Calculated properties

## C2H8N2 (space group P21/c, no. 14)
r²SCAN+rVV10 results
calculated least direct gap: 5.14 eV

## C14H12Cl2Cu2N6 (space group C2/c, no. 15)
HSE06 hybrid DFT results
calculated least direct gap: 2.64 eV
calculated band gap with spin-orbit coupling: 2.40 eV

## In5Al7O18 (space group P-31m)
HSE06 hybrid DFT results
calculated least direct gap: 4.48 eV
density: 5.56 g/cm³
energy above competing phases: 46 meV/atom

## MgCdMnF6 (space group P-31c)
r²SCAN+U results
calculated least direct gap: 3.21 eV

## Fr-Rb-Au compound FrRb4Au5 (space group P4/mmm, no. 123)
r2SCAN meta-GGA results
calculated least direct gap: 1.79 eV
calculated band gap with spin-orbit coupling: 0.63 eV
calculated least direct gap with spin-orbit coupling: 1.42 eV

## rock-salt PbSe (space group Fm-3m, no. 225)
HSE06 hybrid DFT results
calculated least direct gap: 0.72 eV
calculated band gap with spin-orbit coupling: 0.15 eV
experiment: smallest direct gap 0.29 eV (rocksalt, 300 K, direct), band gap 0.27 eV (cubic, 300 K)

## C12H14Cl2N2Pd (space group P-1, no. 2)
r²SCAN+rVV10 results
calculated least direct gap: 2.76 eV

## SrAg2GaF8 (strontium silver gallium fluoride) (space group P2/m, no. 10)
r2SCAN meta-GGA results
calculated least direct gap: 0.40 eV

## CsTiVBr6 (space group C2)
HSE06 hybrid DFT results
calculated least direct gap: 2.30 eV

## KZnAs (potassium zinc arsenide) (space group P63/mmc, no. 194)
HSE06 hybrid DFT results
calculated least direct gap: 1.24 eV

## K7Ag3O8 (potassium silver oxide) (space group P1, no. 1)
HSE06 hybrid DFT results
calculated least direct gap: 2.73 eV
calculated band gap with spin-orbit coupling: 2.71 eV

## Ga2CrNpO8 (gallium chromium neptunium oxide) (space group Cmmm, no. 65)
HSE06 hybrid DFT results
calculated least direct gap: 2.46 eV